Calculated properties

Task: estimate the r²SCAN+rVV10 result for CrScTe<sub>4</sub> (No. 74).
Answer: Sc 3d PDOS at E<sub>F</sub> (states/eV/Sc atom) 0.15, Cr 3d PDOS at E<sub>F</sub> (states/eV/Cr atom) 0.24, Te 5s PDOS at E<sub>F</sub> (states/eV/Te atom) 0.007 and Te 5p PDOS at E<sub>F</sub> (states/eV/Te atom) 0.42

Q: What does r2SCAN meta-GGA give for La<sub>2</sub>Sn (No. 62)?
A: The La 5d PDOS at E<sub>F</sub> (states/eV/La atom) is 0.84, the La 4f PDOS at E<sub>F</sub> (states/eV/La atom) is 0.073, the Sn 5s PDOS at E<sub>F</sub> (states/eV/Sn atom) is 0.011 and the Sn 5p PDOS at E<sub>F</sub> (states/eV/Sn atom) is 0.22.

Q: What does r2SCAN meta-GGA give for NiTiV<sub>2</sub> (No. 99)?
A: The Ti 3d PDOS at E<sub>F</sub> (states/eV/Ti atom) is 0.82, the V 3d PDOS at E<sub>F</sub> (states/eV/V atom) is 1.07 and the Ni 3d PDOS at E<sub>F</sub> (states/eV/Ni atom) is 0.69.

Task: estimate the r2SCAN meta-GGA result for Nb<sub>5</sub>PbSe<sub>8</sub> (No. 12).
Answer: Pb 6s PDOS at E<sub>F</sub> (states/eV/Pb atom) 0.013, Pb 6p PDOS at E<sub>F</sub> (states/eV/Pb atom) 0.29, Nb 4d PDOS at E<sub>F</sub> (states/eV/Nb atom) 0.68 and Se 4p PDOS at E<sub>F</sub> (states/eV/Se atom) 0.092

Task: estimate the r²SCAN+rVV10 result for HgNaSb (No. 186).
Answer: Hg 5d PDOS at E<sub>F</sub> (states/eV/Hg atom) 0.005, Sb 5s PDOS at E<sub>F</sub> (states/eV/Sb atom) 0.004 and Sb 5p PDOS at E<sub>F</sub> (states/eV/Sb atom) 0.082

Q: What does r2SCAN meta-GGA give for Y11Fe4Ga9 (Cmmm)?
A: The Y 4d PDOS at E<sub>F</sub> (states/eV/Y atom) is 0.48, the Fe 3d PDOS at E<sub>F</sub> (states/eV/Fe atom) is 0.63, the Ga 4s PDOS at E<sub>F</sub> (states/eV/Ga atom) is 0.013 and the Ga 4p PDOS at E<sub>F</sub> (states/eV/Ga atom) is 0.23.

Task: estimate the r2SCAN meta-GGA result for CaCoZn (Cm).
Answer: Ca 3d PDOS at E<sub>F</sub> (states/eV/Ca atom) 0.24, Co 3d PDOS at E<sub>F</sub> (states/eV/Co atom) 0.25 and Zn 3d PDOS at E<sub>F</sub> (states/eV/Zn atom) 0.006

Q: What does r²SCAN+rVV10 give for Bi<sub>2</sub>InY (No. 123)?
A: The Y 4d PDOS at E<sub>F</sub> (states/eV/Y atom) is 0.59, the In 5s PDOS at E<sub>F</sub> (states/eV/In atom) is 0.18, the In 5p PDOS at E<sub>F</sub> (states/eV/In atom) is 0.30, the Bi 6s PDOS at E<sub>F</sub> (states/eV/Bi atom) is 0.030 and the Bi 6p PDOS at E<sub>F</sub> (states/eV/Bi atom) is 0.51.

Q: What does r2SCAN meta-GGA give for Al<sub>2</sub>C<sub>2</sub>La (No. 164)?
A: The La 5d PDOS at E<sub>F</sub> (states/eV/La atom) is 0.67, the La 4f PDOS at E<sub>F</sub> (states/eV/La atom) is 0.094, the Al 3p PDOS at E<sub>F</sub> (states/eV/Al atom) is 0.029 and the C 2p PDOS at E<sub>F</sub> (states/eV/C atom) is 0.10.

Q: What does r2SCAN meta-GGA give for PaSnN (P4/nmm)?
A: The Pa 6d PDOS at E<sub>F</sub> (states/eV/Pa atom) is 0.38, the Pa 5f PDOS at E<sub>F</sub> (states/eV/Pa atom) is 1.46, the Sn 5s PDOS at E<sub>F</sub> (states/eV/Sn atom) is 0.024, the Sn 5p PDOS at E<sub>F</sub> (states/eV/Sn atom) is 0.33 and the N 2p PDOS at E<sub>F</sub> (states/eV/N atom) is 0.022.

Q: What does r2SCAN meta-GGA give for Ag<sub>3</sub>PtY<sub>2</sub> (No. 25)?
A: The Y 4d PDOS at E<sub>F</sub> (states/eV/Y atom) is 1.04, the Pt 5d PDOS at E<sub>F</sub> (states/eV/Pt atom) is 0.17 and the Ag 4d PDOS at E<sub>F</sub> (states/eV/Ag atom) is 0.044.

Q: What does r2SCAN meta-GGA give for LaPd<sub>2</sub>ScSi<sub>2</sub> (No. 164)?
A: The La 5d PDOS at E<sub>F</sub> (states/eV/La atom) is 0.55, the La 4f PDOS at E<sub>F</sub> (states/eV/La atom) is 0.069, the Sc 3d PDOS at E<sub>F</sub> (states/eV/Sc atom) is 0.36, the Pd 4d PDOS at E<sub>F</sub> (states/eV/Pd atom) is 0.19 and the Si 3p PDOS at E<sub>F</sub> (states/eV/Si atom) is 0.35.